Computed values

When X2-Y2SiO5 (C2/c, monoclinic) is calculated with r²SCAN, the average linear CTE at 200 K is 4.3 ppm/K, the average linear CTE at 300 K is 5.5 ppm/K, the average linear CTE at 400 K is 6.1 ppm/K, the average linear CTE at 500 K is 6.5 ppm/K, the average linear CTE at 700 K is 6.9 ppm/K and the average linear CTE at 1000 K is 7.2 ppm/K. In experiments on it, the linear thermal expansion coefficient is 8 10⁻⁶/K (approximate value).
We ran r²SCAN on Ca2VO3(AsO4) (Cm, monoclinic) and found that its single-crystal elastic constant C44 is 50.2 GPa, its single-crystal elastic constant C55 is 48.7 GPa, its single-crystal elastic constant C66 is 33.8 GPa, its single-crystal elastic constant C15 is -11.0 GPa, its single-crystal elastic constant C25 is 23.6 GPa and its single-crystal elastic constant C35 is 7.5 GPa.
When the lanthanum titanium niobium nitride La2TiNbN5 (Cmc21, orthorhombic) is calculated with r²SCAN, the mh* along b is 0.47 m0, the hole effective mass along [100] is 1.8 m0 and the m*h,∥c is 3.0 m0.
When the iron gallium silicide Fe3GaSi2 (P6/mmm, hexagonal) is calculated with r²SCAN, the d ln M/d ln V is 1.44 and the inverse volume compressibility is 150 GPa.
When tetragonal Cu2HgGeS4(110)/rhombohedral GeSb2Te4(0001) is calculated with r2SCAN+rVV10 with HSE06 band edges, the valence band discontinuity ΔEv (positive if higher in Cu2HgGeS4) is -0.79 eV.
When the strontium tungsten nitride Sr3WN4 (Pmn21, orthorhombic) is calculated with r²SCAN (remark: without LO-TO splitting), the maximum zone-center phonon frequency (no LO-TO splitting) is 882 cm-1.
We ran r2SCAN+rVV10 shifted to the HSE06 gap on C15H12N4O2 (P-1, triclinic) and found that its index of refraction at 589 nm along a principal axis tilted 18° from a is 1.55, its 589 nm refractive index along an indicatrix axis inclined at 34° to b is 2.07 and its refractive index at 589 nm at 52° to the c axis is 2.73.
We ran r2SCAN+U on NiV2Te2O10 (P-1, triclinic) and found that its single-crystal elastic constant C45 is 2.0 GPa, its single-crystal elastic constant C46 is 3.1 GPa and its single-crystal elastic constant C56 is 1.6 GPa.
We ran r²SCAN on the La-Pd-In compound La5Pd6In11 (Cmmm, orthorhombic) and found that its ωp is 2.22 eV, its r.m.s. Fermi speed is 3.79 ×10⁵ m/s, its ρ0 × λ is 41.3 ×10⁻¹⁶ Ω m², its lowest Drude plasma frequency is 1.44 eV, its Drude plasma energy (maximum over directions) is 3.11 eV and its ρλ product along the best axis is 23.3 ×10⁻¹⁶ Ω m².
We ran HSE06 on the Ga_i-C_O complex in monoclinic Ga2O3 (remark: C_O–Ga_i(+6) may not be converged) and found that its ε(+6/+3) − Ev is 1.61 eV and its Ec − ε(+6/+3) is 2.57 eV.
When Bi4Sb2Se3 (P-3m1, trigonal) is calculated with r2SCAN+D3(BJ), the directional harmonic mean hole mass ⟨1/mh*⟩⁻¹ is 0.164 m0.
We ran HSE06 on the (110) surface of Au-Ag compound Au4Ag3 (Immm, orthorhombic) (11.7 Å slab) and found that its density of electronic states g(E) within roughly 0.2 eV on either side of the Fermi level is 0.246 states/eV per atom.
When CsH2I (Pmmn) (+2.4% biaxial strain in the (001) plane) is calculated with GGA-PBEsol, the V/N is 30.7 Å³ per atom.
We ran r2SCAN+U and HSE06 on the zirconium vanadium oxide Zr11VO24 (P1, triclinic) and found that its maximum longitudinal piezoelectric modulus e is 0.47 C/m2, its maximum longitudinal piezoelectric coefficient d33* is 2.2 pC/N, its maximum piezoelectric strain constant in shear is 3.6 pC/N, its abs(dh) is 1.2 pC/N, its highest longitudinal piezoelectric coefficient g is 12.8 mV m/N and its largest electromechanical coupling k_t² is 0.3 %.
We ran OFR2 on Si3Ge2Sn (I-4m2, tetragonal) (ε_[001] = +2.4%, uniaxial) and found that its V/N is 23.1 Å³ per atom.
When the Se_i defect in Zn4SeS3 (P-43m, cubic) is calculated with HSE06, the spectral width of the emission at T = 300 K (e⁻ capture, initial q = +1) is 0.37 eV.
When Rb2CuScCl6 (Fm-3m) is calculated with r2SCAN+rVV10, the highest ν_NQR(Cl) is 7.91 MHz.
When SrPb2Te3 (P-3m1) is calculated with HSE12, the elastic Debye temperature θD is 187.8 K.
We ran r²SCAN on Tm3Au3Sb4 (I-43d) and found that its highest electromechanical coupling k² in the thickness-shear mode is 8.2 %, its largest thin-film piezoelectric coefficient e31,f is 1.21 C/m2 and its highest piezoelectric harvester figure of merit is 5.0 GPa.
We ran r²SCAN on Ba2LaSbO6 (C2/m, monoclinic) and found that its unsigned quadrupole coupling constant (QCC) of La is 13.6 MHz, its highest ν_NQR(La) is 2.73 MHz, its principal component of the electric field gradient at the antimony site is -0.28 ×10²¹ V/m², its electric field gradient asymmetry η at the antimony nucleus is 0.73, its unsigned quadrupole coupling constant (QCC) of Sb is 3.62 MHz and its highest ν_NQR(Sb) is 1.00 MHz.
When Ti3BC (Cmcm, orthorhombic) is calculated with r²SCAN, the bulk modulus B is 194 GPa.
When KNa3Au2As2 (Pm) is calculated with r2SCAN shifted to the HSE06 gap, the n∞ is 3.17, the high-frequency dielectric constant ε∞ is 10.1, the index of refraction at 589 nm is 2.98, the optical birefringence (λ → ∞) is 1.194, the 589 nm birefringence is 2.034 and the energy at which direct absorption first reaches 1 per micrometre is 1.33 eV.
We ran r²SCAN on tetragonal SrWO4 and found that its magnetic moment per atom is 0.00 Bohr magnetons per atom.
When the strontium ruthenium oxide Sr2Ru3O8 (C2/m, monoclinic) is calculated with r²SCAN, the average partial charge on strontium by Bader partitioning is 1.66 e, the average partial charge on ruthenium by Bader partitioning is 1.81 e and the average partial charge on oxygen by Bader partitioning is -1.09 e.